First-principles data

SnZn₄SSe₄ (R3m, rhombohedral) was studied in rev-vdW-DF2, where its density of states within about 0.2 eV of the Fermi energy equals 0.124 states/eV per atom.

Within LDA, AuAg (Pmmn) is found to have a density of states within about 0.2 eV of the Fermi energy of 0.331 states/eV per atom.

Within PBEsol, Pt3Cu (P63/mmc) is found to have a density of states within about 0.2 eV of the Fermi energy of 0.923 states/eV per atom.

Hf₂BTe (R3̄m, rhombohedral) was studied in SCAN, where its density of states within about 0.2 eV of the Fermi energy equals 0.396 states/eV per atom and its mean carrier speed at the Fermi energy equals 5.401 10⁵ m/s.

the Nb-V-Mo compound Nb₂VMo (P4/mmm, tetragonal) was studied in r2SCAN, where its density of states within about 0.2 eV of the Fermi energy equals 1.181 states/eV per atom, its mean carrier speed at the Fermi energy equals 4.663 10⁵ m/s, its shear modulus (VRH average) equals 29.90 GPa, its aggregate Young's modulus Y (VRH) equals 85.44 GPa, its elastic modulus C11 equals 310.1 GPa and its elastic modulus C12 equals 141.9 GPa.

CrB-type YGe was studied in HSE06, where its density of states within about 0.2 eV of the Fermi energy equals 0.392 states/eV per atom and its mean carrier speed at the Fermi energy equals 5.751 10⁵ m/s.

NiAu2In4 (R-3m) was studied in optB86b-vdW, where its density of states within about 0.2 eV of the Fermi energy equals 0.419 states/eV per atom.

Within LDA, Sc₃As₂S (Immm, orthorhombic) ((100) plane strained biaxially by -2%) (remark: doubtful: the average over energy may be far from the value at the Fermi level itself, and can even change the other way) is found to have a density of states within about 0.2 eV of the Fermi energy of 0.288 states/eV per atom.